{"compound": "rock-salt europium(II) oxide", "method": "r²SCANh", "compression modulus [GPa]": 101, "expt.": "bulk modulus 92 GPa"}
{"compound": "SrSc₈As₄Se₆", "space_group": "P2/m", "method": "DFT (r2SCAN)", "surface energy γ of the lowest-energy face in its most stable termination [J/m2]": 0.59, "electron work function for the energetically most favorable surface orientation and termination [eV]": 1.13}
{"compound": "BaMg₅Cu₂", "space_group": "Immm", "method": "DFT (r2SCAN)", "ε′(633 nm)": -14, "dielectric loss factor ε″ at 633 nm wavelength": 12}
{"compound": "Mn₄CuAl₅", "space_group": "P4/mmm", "method": "DFT (r2SCAN)", "frequency of the lowest Γ-point optical mode (negative values denote imaginary frequencies) [cm^-1]": 86.27}
{"compound": "LaRhNiSi₂", "space_group": "P4/nmm", "system": "(100)-oriented surface, 6.1-Å-thick slab", "method": "hybrid DFT (HSE06)", "E_vac − EF [eV]": 3.8}
{"compound": "LiGaI₃", "space_group": "P2₁/m", "method": "r²SCAN+rVV10", "root-mean-square displacement of Li along one axis at 0 K [angstrom]": 0.125, "root-mean-square displacement of Ga along one axis at 0 K [angstrom]": 0.049, "root-mean-square displacement of I along one axis at 0 K [angstrom]": 0.049}
{"compound": "CaGd₂Al₄SiO₁₂", "space_group": "I4₁/acd", "system": "site: Ca", "method": "PBEsol ΔSCF", "Ce³⁺ Stokes shift [eV]": 0.29}
{"compound": "MgCr₂F₁₂", "space_group": "P1̄", "method": "r²SCAN+SOC", "spin-only saturation magnetization μ₀M_s [T]": 0.13}
{"compound": "Cs3MnF7", "space_group": "P4/mbm", "system": "(100) surface, ending in Cs over F", "method": "r²SCAN+U", "Cs surface-atom displacement along the outward normal, referenced to the slab center [angstrom]": -0.09}
{"compound": "AuAgCu₂", "space_group": "Pmmm", "system": "neutral Cu monovacancy (VCu), supercell size: 32 atoms", "method": "DFT (PBEsol)", "electronic DOS in a window of about ±0.4 eV centered on the Fermi energy [states/eV per atom]": 0.275}
{"compound": "NaEuP4O12", "space_group": "P21/c", "method": "DFT (r2SCAN)", "O 2p electron count per atom (filled states)": 5.0, "O 2p-band center vs. VBM (occupied states) [eV]": -2.71}
{"compound": "Ia-3 La2O3(110) on I4/mcm SrS2(100)", "method": "r²SCAN+rVV10 with HSE06 band edges", "valence band lineup (La₂O₃ measured from SrS₂) [eV]": -1.86, "conduction band lineup (La₂O₃ measured from SrS₂) [eV]": 0.67}